First-principles data

We ran r2SCAN+rVV10 on NaLaCdCl6 (No. 163) and found that its electron eff. mass (ab plane) is 5.7 m0 and its electron effective mass along the c axis is 14 m0.
We ran r2SCAN+rVV10 on Cu2TeCl6 (R-3) and found that its electron eff. mass (ab plane) is 0.78 m0 and its electron effective mass along the c axis is 17 m0.
We ran r2SCAN on Ag2BeSnS4 (No. 82) and found that its electron eff. mass (ab plane) is 0.24 m0 and its electron effective mass along the c axis is 0.22 m0.
We ran r2SCAN on BaTiSiO5 (C2/c) and found that its electron effective mass along the c axis is 0.78 m0, its conduction-band effective mass along the bc-plane normal is 21 m0 and its effective mass of electrons along the crystallographic b axis is 21 m0.
We ran r2SCAN+rVV10 on C6H16MgO8 (P21/c) and found that its electron mass 17° off the ab-plane normal is 3.3 m0, its effective mass of electrons along the crystallographic b axis is 4.7 m0 and its effective mass mn* for electrons 17° away from the a axis is 13 m0.
We ran r2SCAN on moskvinite KNa2YSi6O15 and found that its effective mass of electrons along the crystallographic b axis is 0.51 m0, its electron effective mass along the c axis is 0.51 m0 and its electron effective mass along a is 0.52 m0.
We ran r2SCAN+U+rVV10 on lepidocrocite (FeO(OH)) (No. 36) and found that its electron effective mass along a is 1.2 m0 and its effective mass of electrons along the crystallographic b axis is 32 m0.
When MgTe (No. 160) is calculated with r2SCAN+rVV10, the electron eff. mass (ab plane) is 0.20 m0 and the electron effective mass along the c axis is 0.19 m0.
We ran r2SCAN on Ba3SrSn2O6 (P-3m1) and found that its electron eff. mass (ab plane) is 0.51 m0 and its electron effective mass along the c axis is 1.4 m0.
We ran r2SCAN+U on Li2CrCl4 (No. 15) and found that its electron effective mass along a is 1.7 m0, its effective mass of electrons along the crystallographic b axis is 1.7 m0 and its conduction-band effective mass normal to the (001) plane is 43 m0.
We ran r2SCAN+rVV10 on Cs2CoNbS4 (P-1) and found that its conduction-band effective mass along the [110] axis is 1.2 m0, its me* (21° from [1−10]) is 3.3 m0 and its electron mass 2° off the ab-plane normal is 22 m0.
We ran r2SCAN on La4Zr3O12 (No. 2) and found that its electron effective mass at 3° from the b axis is 1.0 m0, its electron mass 12° off the ab-plane normal is 1.5 m0 and its me* at 2° from the (100) plane normal is 31 m0.